DFT results

Formula, Symmetry, Case, Theory, Result
Hf2Zn2Ga, P4/mbm, "Hg_Ga, 1 in 6", MACE-MPA-0 (machine-learned potential), substitution energy 0.74 eV
Ca3Ni2Ga3, Cmcm, -, r²SCAN, colour CIELAB (L*) 81; colour CIELAB (a*) -1; colour CIELAB (b*) 5; colour CIELAB (C*) 5